Q: What does DFT-HSE06 give for a Ta-on-Ti substitution in glassy SrTiO (atomic ratio Sr:Ti:O = 20:20:60) (remark: this method missed its lab check; a learned potential made the glass; only 2 of 6 sites gave a value)?
A: The σ[ε_vert(-1→0) − E_VBM] over sites is 0.23 eV.

Task: estimate the DFT-HSE06 result for an Ir-on-La substitution in glassy LaO (atomic ratio La:O = 40:60) (remark: this method missed its lab check; a learned potential made the glass).
Answer: σ[ε_vert(+2→+1) − E_VBM] over sites 0.20 eV, σ[ε_vert(+1→+2) − E_VBM] over sites 0.15 eV, σ[ε_vert(+1→0) − E_VBM] over sites 0.25 eV, σ[ε_vert(0→+1) − E_VBM] over sites 0.39 eV, σ[ε_vert(-1→0) − E_VBM] over sites 0.25 eV and σ[ε_vert(-1→-2) − E_VBM] over sites 0.23 eV

Q: What does DFT-HSE06 give for a N-on-O substitution in glassy InGaZnO (atomic ratio In:Ga:Zn:O = 14.3:14.3:14.3:57.1) (remark: this method missed its lab check; a learned potential made the glass)?
A: The σ[ε_vert(-1→0) − E_VBM] over sites is 0.22 eV.

Q: What does DFT-HSE06 give for the N vacancy in glassy AlN (atomic ratio Al:N = 50:50) (remark: this method missed its lab check in oxides; a learned potential made the glass; only 3 of 6 sites gave a value)?
A: The σ[ε_vert(+1→0) − E_VBM] over sites is 0.23 eV and the σ[ε_vert(-1→0) − E_VBM] over sites is 0.08 eV.

Task: estimate the DFT-HSE06 result for a F-on-O substitution in glassy SiNO (atomic ratio Si:N:O = 36.4:18.2:45.5) (remark: this method missed its lab check in oxides; a learned potential made the glass; HSE06 spreads holes too much in silica; only 3 of 6 sites gave a value; often inside a band).
Answer: σ[ε_vert(0→-1) − E_VBM] over sites 0.32 eV

Q: What does DFT-HSE06 give for interstitial C in amorphous HfAl2O5 (remark: this method missed its lab check; a learned potential made the glass)?
A: The σ[ε_vert(-1→0) − E_VBM] over sites is 0.49 eV, the σ[ε_vert(-1→-2) − E_VBM] over sites is 0.64 eV, the σ[ε_vert(-2→-1) − E_VBM] over sites is 0.35 eV, the σ[ε_vert(-3→-2) − E_VBM] over sites is 0.57 eV, the σ[ε_vert(-3→-4) − E_VBM] over sites is 0.48 eV and the σ[ε_vert(-4→-3) − E_VBM] over sites is 0.68 eV.

Task: estimate the DFT-HSE06 result for a La-on-Ge substitution in glassy GeO (atomic ratio Ge:O = 33.3:66.7) (remark: this method missed its lab check; a learned potential made the glass).
Answer: σ[ε_vert(0→-1) − E_VBM] over sites 0.45 eV and σ[ε_vert(-1→0) − E_VBM] over sites 0.28 eV